1. WSTe (R3m): PET-MAD-S 1.6+D3(BJ) (machine-learned potential) unit-cell volume (hexagonal axes) 191.4 Å³, number of formula units Z 3